r²SCAN gives Sr4CaPd2 (Ima2) an electron occupation of the 4d subshell per palladium atom of 9.7 and a centroid of the occupied Pd 4d PDOS (EF = 0) of -2.83 eV.
HSE06 with spin-orbit coupling predicts that AgTaS3 (P31) has a conduction-band-edge spin splitting calculated with HSE06 of 9 meV, a CBM k-linear spin-splitting strength (HSE06+SOC) of 0.14 eV Å, a Rashba contribution to the spin texture at the conduction band edge (HSE06) of 4 %, a single-axis share of the spin texture at the conduction band minimum in HSE06 of 65 %, an overall proportion of CBM spin polarization along one axis from HSE06 of 34 % and a valley splitting at the valence band maximum (HSE06) of 0.000 meV.
r²SCAN gives orthorhombic SrCuF4 (Cmc2_1) an elastic shear modulus of 26.1 GPa, an E-modulus of 70.0 GPa, a Poisson's coefficient ν of 0.34, a theoretical density of 4.61 g/cm^3, a K of 69.5 GPa and a universal anisotropy index A^U of 0.51.
r2SCAN+rVV10 predicts that monoclinic Bi3CrSe6 (P2_1/m) has an electron mass 8° off the a-axis of 0.40 m_0, an electron mass parallel to the b-axis of 0.66 m_0 and an electron effective mass at 8° from c* of 2.7 m_0.
r²SCAN gives trigonal Mo4Co3Ir3 (P3m1) a net magnetization of 0.54 μB/atom.
HSE06 predicts that monoclinic MnNbCl6 (C2/c) has a computed energy band gap of 1.58 eV.
r2SCAN+rVV10 with HSE06 band edges predicts that In on Cd's site in Cd2TeSe (I-42d) (in the growth that favours it most) has a defect formation energy E^f for a mid-gap Fermi level of -0.21 eV.
r²SCAN predicts that monoclinic Y4RhBi (P2_1/m) has a magnetization of 0.022 T and a Fermi-level spin polarization of -4 %.
r2SCAN+rVV10 gives triclinic La10Tc2Br15 (P-1) a ΔHf of -1.76 eV per atom.
r2SCAN+D4 gives CsRbInGaO4 (I-4) a static εr of 10.9.
r2SCAN+rVV10 predicts that orthorhombic LiAgCuBr4 (Imma) has a net magnetization of 0.00 μB/atom.
r2SCAN+rVV10 with HSE06 band edges predicts that antisite Te on the Sb sublattice in rhombohedral Sb2Te2S (R-3m) (remark: further charges may be stable) has an E(+/-) - E_VBM of 0.40 eV and an E_CBM - E(+/-) of 0.06 eV.